Pt2CuGa [I4/mmm]; DFT-r2SCAN; Fermi-level DOS including spin-orbit effects 0.24 per eV per atom
Pd2Cu5Au5 [C2/m]; DFT-r2SCAN; Fermi-level DOS including spin-orbit effects 0.27 per eV per atom
CaIrPdGe2 [I-4m2, No. 119]; DFT-r2SCAN; Fermi-level DOS including spin-orbit effects 0.54 per eV per atom
Ca2IrGa3 [R-3m, No. 166]; DFT-r2SCAN; Fermi-level DOS including spin-orbit effects 0.40 per eV per atom
Pu2H5 [I4_1/amd, No. 141]; DFT-r2SCAN; Fermi-level DOS including spin-orbit effects 0.48 per eV per atom
CaPt2Al4 [Pnma, No. 62]; DFT-r2SCAN; Fermi-level DOS including spin-orbit effects 0.36 per eV per atom; atomisation energy per atom including spin-orbit effects 4.73 eV atom⁻¹
ScPuSe2 [R-3m, No. 166]; DFT-r2SCAN; Fermi-level DOS including spin-orbit effects 0.93 per eV per atom
Ca2ZnSn2 [C2/m, No. 12]; DFT-r2SCAN; Fermi-level DOS including spin-orbit effects 0.21 per eV per atom
Ta2MnPd8 [C2/m]; DFT-r2SCAN; Fermi-level DOS including spin-orbit effects 0.54 per eV per atom
Rb2Cu2AuBr6 [C2/m]; r2SCAN+rVV10; Fermi-level DOS including spin-orbit effects 0.22 per eV per atom
CaMg2AgAu4 [R-3m, No. 166]; DFT-r2SCAN; Fermi-level DOS including spin-orbit effects 0.29 per eV per atom
Ti6TaPt5 [P2/m, No. 10]; DFT-r2SCAN; Fermi-level DOS including spin-orbit effects 0.66 per eV per atom; atomisation energy per atom including spin-orbit effects 5.89 eV atom⁻¹
NbNiTe2 [Pmna]; r2SCAN+rVV10; Fermi-level DOS including spin-orbit effects 0.47 per eV per atom
Sr2PdPt4Al3 [P-4m2, No. 115]; DFT-r2SCAN; Fermi-level DOS including spin-orbit effects 0.44 per eV per atom
Hf4GaP [I422, No. 97]; DFT-r2SCAN; Fermi-level DOS including spin-orbit effects 0.39 per eV per atom
Sc4Rh3Au [Pmmm, No. 47]; DFT-r2SCAN; Fermi-level DOS including spin-orbit effects 0.49 per eV per atom